DFT results

GGA-PBEsol run on monoclinic F2SSc2Se (P21/m, no. 11), 4/4 superlattice (remark: doubtful: the gap is so narrow that the bands may be inverted) finished: effective mass of electrons = 0.47 m₀
optB88-vdW run on wurtzite InAs (P63mc), +3% uniaxial strain along [0001], other dimensions held finished: strain energy = 7.604 meV per atom, uniaxial stress σ (positive in tension) = 2.727 GPa
r2SCAN, against HSE06's band edges run on orthorhombic CaTiO3 (Pnma), interstitial P finished: donor energy level below the bottom of the conduction band = 0.01 eV, energy of the defect's acceptor level (E_VBM = 0) = 3.91 eV
r²SCAN run on orthorhombic intermetallic Co4Ni (Immm, no. 71) (remark: without LO-TO splitting) finished: highest-frequency Γ mode without LO–TO splitting = 256 cm⁻¹
r²SCAN run on tetragonal gadolinium tin oxide (Gd5Sn3O) (I4/mcm, no. 140), 155Gd Mössbauer spectrum finished: average isomer shift relative to the SmPd3 source = 0.46 mm/s
HSE run on cubic lithium rhodium antimonide (Li2RhSb) (F-43m, no. 216) finished: density of states N(E) averaged over approximately E_F ± 0.2 eV = 0.362 states/eV per atom, mean Fermi speed = 8.697 10⁵ m/s
HSE run on tetragonal intermetallic MnFe2Ni3 (P4/mmm, no. 123), (101) face, film thickness 9.5 Å finished: density of states N(E) averaged over approximately E_F ± 0.2 eV = 0.351 states/eV per atom, degree of spin polarisation around E_F = -32.60 %, largest on-site spin moment = 4.057 μB
r2SCAN+SOC run on cubic lanthanum antimonide (La3Sb) (Pm-3m, no. 221), (311) face, film thickness 8.9 Å finished: vacuum work function = 2.77 eV